We ran r²SCAN+rVV10 on cubic BiRhCo (F4̄3m) and found that its shear modulus is 21 GPa and its Young's modulus is 59 GPa. We ran r2SCAN on orthorhombic GaIn₂Ni₂ (Immm) and found that its shear modulus is 51.3 GPa, its Young's modulus is 134 GPa, its Poisson ratio is 0.31, its density is 8.68 g/cm³, its hydrostatic bulk modulus is 114 GPa and its universal anisotropy index is 0.24. When monoclinic BaAs₃ (C2/m) is calculated with r²SCAN+rVV10, the shear modulus is 25.6 GPa, the Young's modulus is 64.0 GPa, the Poisson ratio is 0.25, the density is 5.48 g/cm³, the hydrostatic bulk modulus is 42.3 GPa and the universal anisotropy index is 0.23. We ran r2SCAN on monoclinic Zn₂Si₅O₁₂ (P2₁) and found that its shear modulus is 33 GPa and its Young's modulus is 73 GPa. We ran r2SCAN on V3Mn8Ga (P3m1) and found that its shear modulus is 65.7 GPa, its Young's modulus is 152 GPa, its Poisson ratio is 0.16, its density is 6.91 g/cm³, its hydrostatic bulk modulus is 72.4 GPa and its universal anisotropy index is 0.31. When DyTa7O19 (P-6c2) is calculated with r2SCAN, the shear modulus is 58 GPa and the Young's modulus is 159 GPa. We ran r2SCAN on monoclinic YSe₂ (P2₁/c) and found that its shear modulus is 41.8 GPa, its Young's modulus is 106 GPa, its Poisson ratio is 0.26, its density is 5.87 g/cm³, its hydrostatic bulk modulus is 74.0 GPa and its universal anisotropy index is 0.46. When Pu4Ge3 (I-43d) is calculated with r2SCAN, the shear modulus is 37 GPa and the Young's modulus is 92 GPa. We ran r2SCAN on tetragonal InPd₂Zr₂ (P4₂/mnm) and found that its shear modulus is 46.4 GPa, its Young's modulus is 125 GPa, its Poisson ratio is 0.35, its density is 8.80 g/cm³, its hydrostatic bulk modulus is 139 GPa and its universal anisotropy index is 0.09. When monoclinic C₄H₁₂N₄O₆ (C2/c) is calculated with r²SCAN+rVV10, the shear modulus is 6.5 GPa, the Young's modulus is 17.4 GPa, the Poisson ratio is 0.34, the density is 1.64 g/cm³, the hydrostatic bulk modulus is 15.6 GPa and the universal anisotropy index is 2.0. We ran r2SCAN on orthorhombic VLiCs₂O₄ (Cmc2₁) and found that its shear modulus is 12 GPa and its Young's modulus is 32 GPa. When Cu₄Ca₃Ba₂Tl₂O₁₂ (Tl-2234) is calculated with r2SCAN, the shear modulus is 57.5 GPa, the Young's modulus is 146 GPa, the Poisson ratio is 0.27, the density is 6.60 g/cm³, the hydrostatic bulk modulus is 104 GPa and the universal anisotropy index is 0.58. When rhombohedral BiAs₃ (R3̄m) is calculated with r²SCAN+rVV10, the shear modulus is 17.1 GPa, the Young's modulus is 45.0 GPa, the Poisson ratio is 0.32, the density is 6.87 g/cm³, the hydrostatic bulk modulus is 34.7 GPa and the universal anisotropy index is 4.4. We ran r2SCAN on cubic ZnAgLa₂ (Fm3̄m) and found that its shear modulus is 18.1 GPa, its Young's modulus is 48.7 GPa, its Poisson ratio is 0.34, its density is 6.86 g/cm³, its hydrostatic bulk modulus is 52.0 GPa and its universal anisotropy index is 1.4. We ran r2SCAN on Ho3WB7 (Cmcm) and found that its shear modulus is 163 GPa, its Young's modulus is 378 GPa, its Poisson ratio is 0.16, its density is 9.70 g/cm³, its hydrostatic bulk modulus is 184 GPa and its universal anisotropy index is 0.14. When tetragonal Sn₂AgGeAs₄ (I4̄2m) is calculated with r²SCAN+rVV10, the shear modulus is 7.7 GPa, the Young's modulus is 22.2 GPa, the Poisson ratio is 0.43, the density is 5.54 g/cm³, the hydrostatic bulk modulus is 55.0 GPa and the universal anisotropy index is 1.1. We ran r²SCAN+rVV10 on monoclinic MgPTe₃ (C2/m) and found that its shear modulus is 14.4 GPa, its Young's modulus is 35.7 GPa, its Poisson ratio is 0.24, its density is 4.77 g/cm³, its hydrostatic bulk modulus is 20.5 GPa and its universal anisotropy index is 2.3. When cubic Ni₆Y₁₂Ge (Im3̄) is calculated with r2SCAN, the shear modulus is 25.0 GPa, the Young's modulus is 65.8 GPa, the Poisson ratio is 0.32, the density is 5.48 g/cm³, the hydrostatic bulk modulus is 60.1 GPa and the universal anisotropy index is 0.01. We ran r2SCAN on Sc2MgSnN (P4/mmm) and found that its shear modulus is 77.9 GPa, its Young's modulus is 187 GPa, its Poisson ratio is 0.20, its density is 4.78 g/cm³, its hydrostatic bulk modulus is 104 GPa and its universal anisotropy index is 0.16. When tetragonal Zn₂GeSiP₄ (I4̄) is calculated with r2SCAN, the shear modulus is 57.4 GPa, the Young's modulus is 142 GPa, the Poisson ratio is 0.23, the density is 3.80 g/cm³, the hydrostatic bulk modulus is 88.9 GPa and the universal anisotropy index is 0.48. We ran r²SCAN+rVV10 on orthorhombic In₅Ba₂P₅ (Pnma) and found that its shear modulus is 32.5 GPa, its Young's modulus is 80.9 GPa, its Poisson ratio is 0.25, its density is 5.27 g/cm³, its hydrostatic bulk modulus is 52.6 GPa and its universal anisotropy index is 0.16. We ran r2SCAN on trigonal Pr₂O₂S (P3̄m1) and found that its shear modulus is 57.6 GPa, its Young's modulus is 147 GPa, its Poisson ratio is 0.28, its density is 5.97 g/cm³, its hydrostatic bulk modulus is 111 GPa and its universal anisotropy index is 0.09. Measurements on it find a density of 6.16 g/cm³ (hexagonal). When LaCuO3 (R-3c) is calculated with r²SCAN+U, the shear modulus is 71 GPa and the Young's modulus is 187 GPa. When triclinic Al₃Mg₈ (P1̄) is calculated with r2SCAN, the shear modulus is 21.0 GPa, the Young's modulus is 54.8 GPa, the Poisson ratio is 0.30, the density is 1.97 g/cm³, the hydrostatic bulk modulus is 46.5 GPa and the universal anisotropy index is 0.33.